DFT results

With HSE06 hybrid DFT, we obtain for an AuZn5(10-10) slab [P-62m, #189] (t_film = 8.2 Å) (remark: doubtful: it includes the strain energy of another functional's geometry) a surface energy γ of 0.94 J/m^2. With r²SCAN+rVV10, we obtain for the (301) surface of Cu3CdAs4 [I-42m] (remark: perhaps lowered by a distortion) a surface energy γ of 0.24 J/m^2. With r²SCAN+rVV10, we obtain for a Ga3GeSbAs2(172) slab [Imm2, #44] a surface energy γ of 0.83 J/m^2. With r2SCAN meta-GGA, we obtain for a HB3O5(101) slab [P21, #4] a surface energy γ of 0.40 J/m^2. With r2SCAN meta-GGA, we obtain for a Zr5Ti3Tc(01-12) slab [R3, #146] a surface energy γ of 1.86 J/m^2. With r2SCAN meta-GGA, we obtain for the (010) surface of TeSO4 [Cc] a surface energy γ of 0.44 J/m^2. With r2SCAN meta-GGA, we obtain for the (001) surface of HgTl5Te2 [Pbam] (remark: perhaps lowered by a distortion) a surface energy γ of 0.23 J/m^2. Calculations on an ordered RaHf0.75Ti0.25O3(201) slab [P4/mmm, #123] with r2SCAN meta-GGA (remark: may be polar) yield a surface energy γ of 1.32 J/m^2.